## AgBaO₈Se₂ [P-1]
r2SCAN results
distance to the next valence band of its spin: 0.16 eV

## TiN(001)/KBr(110)
r2SCAN+rVV10 results
remark: this method failed a lab check: a work of adhesion's change between two substrates
work of separation: 0.360 J/m²
work of adhesion (at most twice the metal's surface energy): 0.364 J/m²
contact angle: 143 degrees

## FeNiPt₂ [P4/mmm], -2.25% uniaxial strain along [001], other dimensions held
HSEsol results
calculated band gap: 0.00 eV

## amorphous In42Zn35Ga23 oxide
r2SCAN+rVV10 results
remark: a learned potential made the glass
density: 6.18 g/cm³

## Ge₃Sc₂Si₃ [C2/m]
r2SCAN+SOC results
remark: doubtful: it includes the strain energy of another functional's geometry
energy of formation: -0.35 eV per atom

## CaO₈Sc₄Sr [F-43m]
HSE06+BSE results
binding energy of the lowest direct exciton: 0.747 eV
energy of the lowest bright exciton: 5.066 eV
refractive index at 589 nm with excitons: 2.041

## CuSn₈Y₄ [Pmm2]
r2SCAN results
permittivity at 633 nm (ε1): -1.4
permittivity at 633 nm (ε2): 20

## AuF₆Ru [C2/m]
r2SCAN+rVV10 results
distance to the next valence band of its spin: 0.26 eV

## GaPtSn [F-43m]
r2SCAN results
volume: 20.0 Å³ per atom

## Br₃NSmY [C2/m]
r2SCAN+rVV10 results
hole density of states mass: 7.0 m_e
effective density of valence states at 300 K: 4.7e+20 per cm³
distance to the next valence band: 0.37 eV

## PaSc2Os3 [P-3m1]
r2SCAN results
energy of formation: -0.50 eV per atom

## Mg₂PdSi₂ [P4/mbm]
PBEsol results
density of states within about 0.2 eV of the Fermi level: 0.347 states/eV per atom

## AgGaMgS₄Zn [I-4]
vdW-DF3-opt2 results
volume: 21.3 Å³ per atom

## AgIrF6 [C2/m]
r2SCAN results
field gradient Vzz (Ag): 5.67 ×10²¹ V/m²

## Ag₂O₄U [I4/mmm]
PBEsol results
lowest optical phonon at the zone centre (negative if imaginary): 36.52 cm⁻¹

## CaGeO₈P₂ [C2/m]
r2SCAN results
energy above hull: 0.0 meV/atom
cohesive energy: 5.47 eV/atom
density: 3.64 g/cm³

## Al₄AsGaSb₄ [Imm2]
PET-MAD-S 1.6 (machine-learned potential) results
shear modulus (Hill average): 30.26 GPa
Young's modulus (Hill average): 76.38 GPa
Poisson's ratio (Hill average): 0.262
Vickers hardness (empirical estimate): 4.570 GPa
longitudinal speed of sound in a polycrystal: 4.627 km/s
transverse speed of sound in a polycrystal: 2.627 km/s

## AgAlCdTe₃ [Cm], silver vacancy defect (Vac_Ag)
DD-RSH-CAM results
transition level above valence band (0/-1): 0.11 eV
transition level below conduction band (0/-1): 1.54 eV

## BiMg2MnO6 [R3], (2-1-13) surface, ending in Bi over 2 O, from the bulk band edges
r2SCAN results
surface ionization energy: 4.15 eV

## Cr₂Mg₃O₁₂Si₃ garnet
r2SCAN+U results
bulk modulus: 164 GPa

## Ca₂MgO₃(001) surface [Immm], 14.6 Å film
r2SCAN+D4 results
surface electron affinity: 0.97 eV

## AlAs/Ga₀.₇₅In₀.₂₅P heterojunction, (001) orientation, at the in-plane lattice constant of Al₀.₅Ga₀.₅As
HSE06 + spin-orbit coupling results
electron barrier from the first layer into the second: 0.105 eV
hole barrier from the first layer into the second: -0.190 eV
calculated first layer's gap: 1.982 eV
calculated second layer's gap: 1.896 eV

## S₂Sc₄Tl(023) surface [Cmcm]
r2SCAN+rVV10 results
work function: 3.28 eV

## Cu₃NiS₂Se₂ [Cmm2]
optB88-vdW results
density of states within about 0.2 eV of the Fermi level: 0.787 states/eV per atom

## BaIr4Be4 [P42/n]
r2SCAN results
shear modulus: 62 GPa
Young's modulus: 163 GPa

## CdCl₆IrK [P312]
r2SCAN+rVV10 results
gap slope with pressure: -30.1 meV/GPa
calculated gap slope with log volume: 0.58 eV
calculated least direct gap slope with log volume: 0.36 eV
hydrostatic bulk modulus: 19.4 GPa

## EuSi₂ (europium disilicide) [P6/mmm]
r2SCAN results
colour CIELAB (L*): 85
colour CIELAB (a*): -2
colour CIELAB (b*): 18
colour CIELAB (C*): 18

## amorphous Si₀.₈La₀.₁₅Zr₀.₀₅O₁.₀₆₅N₀.₅₇₃
r2SCAN+rVV10 results
remark: a learned potential made the glass
mean Born charge (La): 3.95 e
mean Born charge (N): -2.32 e
mean Born charge (O): -1.96 e
mean Born charge (Si): 3.24 e
mean Born charge (Zr): 4.52 e

## F₂Mn₂OS₂Sr₂ [I4/mmm]
vdW-DF2 results
energy of formation: -2.49 eV per atom

## Mo₂O₆Sc(101) surface [P4₂/mnm]
r2SCAN results
surface energy: 1.17 J/m²

## Ni₅Si₄Sr₂ [C2/m]
r2SCAN results
interband ε2 (3 eV): 6.7
interband ε2 (5 eV): 6.3

## S₂Se₂Sn₃Te₂ [P3m1]
r2SCAN+rVV10 results
lowest optical phonon at the zone centre (negative if imaginary): 18.20 cm⁻¹